Computed values

[r²SCAN+U] Co2 Mg1 O6 Sb1 [#146]: rms thermal displacement of Mg atoms parallel to c at 298 K = 0.071 angstrom, r.m.s. amplitude of thermal vibration of Mg transverse to the c-axis at T = 298 K = 0.069 angstrom, rms thermal displacement of Co atoms parallel to c at 298 K = 0.066 angstrom, r.m.s. amplitude of thermal vibration of Co transverse to the c-axis at T = 298 K = 0.058 angstrom, rms thermal displacement of Sb atoms parallel to c at 298 K = 0.056 angstrom, r.m.s. amplitude of thermal vibration of Sb transverse to the c-axis at T = 298 K = 0.051 angstrom
[r2SCAN] Cr1 In1 Mn1 S4 [#74]: root-mean-square displacement of manganese atoms along a at 298 K = 0.095 angstrom, r.m.s. amplitude of vibration of manganese parallel to the b axis at 298 K = 0.097 angstrom, rms thermal displacement of Mn atoms parallel to c at 298 K = 0.093 angstrom, root-mean-square displacement of indium atoms along a at 298 K = 0.102 angstrom, r.m.s. amplitude of vibration of indium parallel to the b axis at 298 K = 0.089 angstrom, rms thermal displacement of In atoms parallel to c at 298 K = 0.096 angstrom
[r2SCAN] Fe1 Pt1 Sn2 Ta2 [#122]: rms thermal displacement of Sn atoms parallel to c at 298 K = 0.062 angstrom, r.m.s. amplitude of thermal vibration of Sn transverse to the c-axis at T = 298 K = 0.062 angstrom
[r2SCAN] Au1 Ga1 [#62]: root-mean-square displacement of gold atoms along a at 298 K = 0.110 angstrom, r.m.s. amplitude of vibration of gold parallel to the b axis at 298 K = 0.111 angstrom, rms thermal displacement of Au atoms parallel to c at 298 K = 0.095 angstrom, root-mean-square displacement of gallium atoms along a at 298 K = 0.106 angstrom, r.m.s. amplitude of vibration of gallium parallel to the b axis at 298 K = 0.109 angstrom, rms thermal displacement of Ga atoms parallel to c at 298 K = 0.103 angstrom
[r²SCAN+rVV10] Cs1 Dy1 Se3 Zn1 [#63]: root-mean-square displacement of zinc atoms along a at 298 K = 0.113 angstrom, r.m.s. amplitude of vibration of zinc parallel to the b axis at 298 K = 0.131 angstrom, rms thermal displacement of Zn atoms parallel to c at 298 K = 0.100 angstrom, root-mean-square displacement of selenium atoms along a at 298 K = 0.099 angstrom, r.m.s. amplitude of vibration of selenium parallel to the b axis at 298 K = 0.109 angstrom, rms thermal displacement of Se atoms parallel to c at 298 K = 0.100 angstrom
[r2SCAN] ScPtAl [Pnma]: root-mean-square displacement of aluminum atoms along a at 298 K = 0.094 angstrom, r.m.s. amplitude of vibration of aluminum parallel to the b axis at 298 K = 0.079 angstrom, rms thermal displacement of Al atoms parallel to c at 298 K = 0.080 angstrom
[r²SCAN+U] CoSn2O5 [Cmcm]: root-mean-square displacement of cobalt atoms along a at 298 K = 0.086 angstrom, r.m.s. amplitude of vibration of cobalt parallel to the b axis at 298 K = 0.069 angstrom, rms thermal displacement of Co atoms parallel to c at 298 K = 0.062 angstrom, root-mean-square displacement of tin atoms along a at 298 K = 0.060 angstrom, r.m.s. amplitude of vibration of tin parallel to the b axis at 298 K = 0.061 angstrom, rms thermal displacement of Sn atoms parallel to c at 298 K = 0.060 angstrom
[r2SCAN] Fe1 Si1 Y1 [#129]: rms thermal displacement of Y atoms parallel to c at 298 K = 0.077 angstrom, r.m.s. amplitude of thermal vibration of Y transverse to the c-axis at T = 298 K = 0.073 angstrom, rms thermal displacement of Fe atoms parallel to c at 298 K = 0.071 angstrom, r.m.s. amplitude of thermal vibration of Fe transverse to the c-axis at T = 298 K = 0.085 angstrom, rms thermal displacement of Si atoms parallel to c at 298 K = 0.091 angstrom, r.m.s. amplitude of thermal vibration of Si transverse to the c-axis at T = 298 K = 0.074 angstrom